Simulation summary

formula, symmetry, method, remark, result, measured
Co3La7, P6_3mc, r²SCAN, -, energy above hull 67 meV/atom; cohesive energy 4.16 eV/atom; states at Fermi level 0.99 per eV per atom; unenhanced Sommerfeld coefficient 23.2 mJ/(mol K²); density 7.00 g/cm³, -
Fe3Zr2Ge, P6_3/mmc, r²SCAN, -, energy above hull 40 meV/atom; cohesive energy 5.27 eV/atom; states at Fermi level 0.45 per eV per atom; unenhanced Sommerfeld coefficient 6.36 mJ/(mol K²); density 7.75 g/cm³, -
Al4TaTi, Amm2, PBEsol+DMFT, -, electronic heat capacity coefficient γ 6.174 mJ/(mol K²), -
AuFe2WN, P4/mmm, PBEsol+DMFT, not the ground state, electronic heat capacity coefficient γ 44.040 mJ/(mol K²), -
LiAcCu2As2, P-3m1, r²SCAN, -, energy above hull 0.0 meV/atom; cohesive energy 3.92 eV/atom; states at Fermi level 0.04 per eV per atom; unenhanced Sommerfeld coefficient 0.60 mJ/(mol K²); density 7.59 g/cm³; formation energy with spin-orbit coupling -0.813 eV/atom, -
Ti4RuGe, P-3m1, "PET-OMat, harmonic, at constant volume, on a structure that the potential relaxed and DFT didn't", -, harmonic heat capacity at 298 K by a learned potential 138.6 J/(mol K), -
TaNbV4, F-43m, PBEsol+DMFT, -, electronic heat capacity coefficient γ 37.638 mJ/(mol K²), -
HgAg2SiSe4, I-42m, "r2SCAN, harmonic", -, ratio of the lowest phonon gap's upper edge to its lower (1 if there is no gap) by r2SCAN 1.17; zero-point energy by r2SCAN 26.2 meV per atom; vibrational entropy at 298 K by r2SCAN 351.2 J/(mol K), -
V2Mo3ZrN6, P3m1, PBEsol+DMFT, -, electronic heat capacity coefficient γ 18.47 mJ/(mol K²), -
bcc molybdenum (Mo), -, PBEsol+DMFT, -, electronic heat capacity coefficient γ 1.524 mJ/(mol K²), Sommerfeld coefficient 1.83 mJ/(mol K²) (natural isotopic composition)
WNiYO6, Pna2_1, "r2SCAN+U, harmonic", -, ratio of the lowest phonon gap's upper edge to its lower (1 if there is no gap) by r2SCAN+U 1.03; zero-point energy by r2SCAN+U 70.4 meV per atom; vibrational entropy at 298 K by r2SCAN+U 157.5 J/(mol K), -
Zn2AuTi3, P4/mmm, r²SCAN, -, energy above hull 41 meV/atom; cohesive energy 3.72 eV/atom; states at Fermi level 0.52 per eV per atom; unenhanced Sommerfeld coefficient 7.38 mJ/(mol K²); density 8.20 g/cm³; formation energy with spin-orbit coupling -0.326 eV/atom, -